At the r2SCAN meta-GGA level, Na3LiP2O7 (space group C2221, #20) shows a largest electro-optic n³r normalised to the permittivity along the field of 0.08 pm/V.